First-principles data

Ag$_3$CuI$_4$ (R$\bar{3}$m)
functional: PBE
volume of the conventional unit cell (hexagonal axes): 666.5 Å³
number of atoms in the cell: 24

face-centered cubic titanium
functional: r2SCAN
volume of the conventional unit cell: 69.46 Å³
number of atoms in the cell: 4

Cu$_8$Fe$_2$O$_5$(PO$_4$)$_4$ (C2)
functional: r2SCAN+U
volume of the conventional unit cell: 828.8 Å³
number of formula units Z: 2

Al$_2$GaN$_3$ (I4/mmm)
functional: MACE-MPA-0 (machine-learned potential)
volume of the conventional unit cell: 106.2 Å³
number of formula units Z: 2

LaSO (Cmce)
functional: PBE
volume of the conventional unit cell: 473.1 Å³
number of atoms in the cell: 24
volume per atom: 19.71 Å³

Pb2Mg2SSe3 (P4mm)
functional: HSE06
volume of the conventional unit cell: 197.8 Å³
number of atoms in the cell: 8

Li$_2$NiN (P6/mmm)
functional: r2SCAN
volume of the conventional unit cell (Z = 1): 42.76 Å³

AlPt (R$\bar{3}$m)
functional: PBEsol
volume of the conventional unit cell (hexagonal axes, 6 atoms): 88.40 Å³
volume per atom: 14.73 Å³

In8AlGa3P12 (P1)
functional: PET-OMAD-S (machine-learned potential)
volume of the conventional unit cell (24 atoms): 565.7 Å³

PtBiSb (Pca21)
functional: r2SCAN+rVV10
volume of the conventional unit cell (Z = 4): 288.7 Å³

Mn$_3$Al$_3$SiGe$_2$ (Fmm2)
functional: MACE-MPA-0 (machine-learned potential)
volume of the conventional unit cell (36 atoms): 454.5 Å³

ZrTa$_5$C$_6$ (C2/m)
functional: r2SCAN
volume of the conventional unit cell: 272.9 Å³
number of atoms in the cell: 24
volume per atom: 11.37 Å³

TaNbC (P3m1)
functional: r2SCAN
volume of the conventional unit cell (3 atoms): 41.89 Å³
volume per atom: 13.96 Å³

Na$_2$LiTlF$_6$ (P2$_1$/c)
functional: r2SCAN
volume of the conventional unit cell (20 atoms): 250.2 Å³

Ti$_2$CuAl$_2$ (I4mm)
functional: PET-MAD-S 1.6 (machine-learned potential)
volume of the conventional unit cell: 149.6 Å³
number of atoms in the cell: 10

NiS$_3$ (Im$\bar{3}$)
functional: r2SCAN+rVV10
volume of the conventional unit cell (Z = 8): 535.0 Å³

sanguite (potassium copper trichloride)
functional: r2SCAN+rVV10
volume of the conventional unit cell: 486.6 Å³
number of atoms in the cell: 20

Nb3Te2 (I4/mmm)
functional: r2SCAN+rVV10
volume of the conventional unit cell (Z = 2): 225.5 Å³

CeZrF7 (P21)
functional: r2SCAN+U
volume of the conventional unit cell: 308.3 Å³
number of formula units Z: 2

Nb3Rh2B4 (Immm)
functional: r2SCAN
volume of the conventional unit cell (Z = 2): 202.1 Å³

BaCuS$_3$ (P2$_1$/c)
functional: r2SCANh
volume of the conventional unit cell: 492.4 Å³
number of atoms in the cell: 20
volume per atom: 24.62 Å³

ordered Sn$_{0.8}$Si$_{0.2}$ (R$\bar{3}$m)
functional: AM05
volume of the conventional unit cell (hexagonal axes, 30 atoms): 959.5 Å³
volume per atom: 31.98 Å³

Y2Mn2AlSb (Amm2)
functional: SevenNet-l3i5 (machine-learned potential)
volume of the conventional unit cell (Z = 2): 258.9 Å³

Cs$_2$LiAuF$_6$ (I4/mmm)
functional: r2SCAN+D3(BJ)
volume of the conventional unit cell (20 atoms): 341.5 Å³